Computed values

At the r2SCAN level, Ca2Pd3AuSb4 (space group P-4m2) shows an E_above_hull of 67 meV/atom, an E_coh per atom of 3.69 eV per atom, a N(E_F) of 0.32 per eV per atom, a band-structure Sommerfeld coefficient γ_band of 7.5 mJ/(mol K²), a ρ of 7.79 g/cm³ and a ΔH_f (incl. SOC) of -0.683 eV per atom.
According to PBEsol+DMFT, Rh₂Co₃La (space group Cmmm) has an electronic heat capacity coefficient of 76.20 mJ/(mol K²).
According to r2SCAN, Co₂Fe₃Ti₄ (space group P3̄m1) has an E_above_hull of 49 meV/atom, an E_coh per atom of 4.95 eV per atom, a N(E_F) of 0.41 per eV per atom, a band-structure Sommerfeld coefficient γ_band of 8.64 mJ/(mol K²) and a ρ of 6.63 g/cm³.
According to r2SCAN+rVV10, melt-quenched amorphous Ge₁₂As₇S₈₁ (remark: a learned potential made the glass) has a vibrational entropy at 300 K of 3.86 k_B per atom and a zero point energy E_ZP of 42.3 meV/atom.
According to r2SCAN, YScCu2 (space group P4/mmm) has an E_above_hull of 18 meV/atom, an E_coh per atom of 4.22 eV per atom, a N(E_F) of 0.60 per eV per atom, a band-structure Sommerfeld coefficient γ_band of 5.60 mJ/(mol K²) and a ρ of 5.77 g/cm³.
At the r2SCAN level, Ni₃Mn (space group I4/mmm) shows an E_above_hull of 71 meV/atom, an E_coh per atom of 4.43 eV per atom, a N(E_F) of 0.91 per eV per atom, a band-structure Sommerfeld coefficient γ_band of 8.60 mJ/(mol K²) and a ρ of 8.54 g/cm³.
According to r2SCAN, Sc₃GeC (space group Pm3̄m) has an E_above_hull of 0.0 meV/atom, an E_coh per atom of 5.57 eV per atom, a N(E_F) of 0.47 per eV per atom, a band-structure Sommerfeld coefficient γ_band of 5.50 mJ/(mol K²) and a ρ of 4.18 g/cm³.
According to r2SCAN, Zn₆PdNi (space group P4/mmm) has an E_above_hull of 35 meV/atom, an E_coh per atom of 2.45 eV per atom, a N(E_F) of 0.31 per eV per atom, a band-structure Sommerfeld coefficient γ_band of 5.92 mJ/(mol K²) and a ρ of 8.75 g/cm³.
According to r2SCAN, Hf3RhPd2Al3 (space group P-62m) has an E_above_hull of 22 meV/atom, an E_coh per atom of 5.63 eV per atom, a N(E_F) of 0.62 per eV per atom, a band-structure Sommerfeld coefficient γ_band of 13.14 mJ/(mol K²), a ρ of 10.02 g/cm³ and a ΔH_f (incl. SOC) of -0.801 eV per atom.
At the LDA level, CrV (space group Pm3̄m) shows a direction-averaged CLTE at 300 K of 6.756 ppm/K, a Grüneisen γ(300 K) of 1.605, a C_p at 300 K of 45.58 J/(mol K) and an entropy S at T = 298.15 K of 46.82 J/(mol K).
According to PBEsol+DMFT, Cr₂N (space group P4₂/mnm) has an electronic heat capacity coefficient of 14.679 mJ/(mol K²).
At the r2SCAN level, YTi3Bi4 (space group Fmmm) shows an E_above_hull of 0.0 meV/atom, an E_coh per atom of 3.89 eV per atom, a N(E_F) of 0.37 per eV per atom, a band-structure Sommerfeld coefficient γ_band of 7.04 mJ/(mol K²), a ρ of 9.40 g/cm³ and a ΔH_f (incl. SOC) of -0.436 eV per atom.
At the PBEsol+DMFT level, RhMg₂ (space group C2/m) shows an electronic heat capacity coefficient of 2.241 mJ/(mol K²).
According to r2SCAN+rVV10, amorphous Si58Y37Al5 oxynitride with 15% N (remark: a learned potential made the glass) has a vibrational entropy at 300 K of 1.92 k_B per atom and a zero point energy E_ZP of 89.7 meV/atom.
At the r2SCAN level, PdSc₆Sb₂ (space group P6̄2m) shows an E_above_hull of 28 meV/atom, an E_coh per atom of 4.50 eV per atom, a N(E_F) of 0.72 per eV per atom, a band-structure Sommerfeld coefficient γ_band of 15.21 mJ/(mol K²), a ρ of 5.06 g/cm³ and a ΔH_f (incl. SOC) of -0.791 eV per atom.
According to r2SCAN, BiBa₂RbO₅ (space group Immm) has a vibrational entropy at 50 K of 36.9 J/(mol K), a vibrational entropy at 100 K of 99.9 J/(mol K), a vibrational entropy at 200 K of 202.5 J/(mol K), a vibrational entropy at 298 K of 277.2 J/(mol K), a vibrational entropy at 600 K of 423.0 J/(mol K) and a vibrational entropy at 1000 K of 534.6 J/(mol K).
According to r2SCAN, Y₆TeO₁₂ (space group R3̄) has a C_V at 50 K of 46 J/(mol K), a C_V at 100 K of 144 J/(mol K), a C_V at 200 K of 294 J/(mol K), a C_V at 298 K of 369 J/(mol K), a C_V at 600 K of 443 J/(mol K) and a C_V at 1000 K of 462 J/(mol K).
According to r2SCAN, harmonic, at constant volume, MgLu₄Ge₄ (space group Pnma) has a C_v (r2SCAN, harmonic, T = 298 K) of 215.1 J/(mol K).
At the r2SCAN level, IrFe₃ (space group I4/mmm) shows an E_above_hull of 144 meV/atom, an E_coh per atom of 5.30 eV per atom, a N(E_F) of 0.69 per eV per atom, a band-structure Sommerfeld coefficient γ_band of 6.48 mJ/(mol K²), a ρ of 11.59 g/cm³ and a ΔH_f (incl. SOC) of -0.022 eV per atom.
At the PBEsol+DMFT level, RePtFe2 (space group C2/m) (remark: not the ground state) shows an electronic heat capacity coefficient of 19.684 mJ/(mol K²).
At the r2SCAN+U level, Na2UF6 (space group P-3) shows a C_V at 50 K of 41.4 J/(mol K), a C_V at 100 K of 107.1 J/(mol K), a C_V at 200 K of 175.5 J/(mol K), a C_V at 298 K of 198.9 J/(mol K), a C_V at 600 K of 217.8 J/(mol K) and a C_V at 1000 K of 222.3 J/(mol K).
According to r2SCAN, AlNiFeZr (space group F4̄3m) has an E_above_hull of 116 meV/atom, an E_coh per atom of 5.04 eV per atom, a N(E_F) of 0.54 per eV per atom, a band-structure Sommerfeld coefficient γ_band of 5.12 mJ/(mol K²) and a ρ of 6.79 g/cm³.
At the PBEsol+DMFT level, Nb₂Sc₅O₁₂ (space group C2/m) (keeping the La₅Nb₂O₁₂ lattice) shows an electronic heat capacity coefficient of 6.19 mJ/(mol K²).
At the r2SCAN level, SnIrHo (space group P6̄2m) (remark: 4f levels left out) shows an E_above_hull of 0.0 meV/atom, a N(E_F) of 0.62 per eV per atom, a band-structure Sommerfeld coefficient γ_band of 4.35 mJ/(mol K²), a ρ of 12.7 g/cm³ and a ΔH_f (incl. SOC) of -0.945 eV per atom.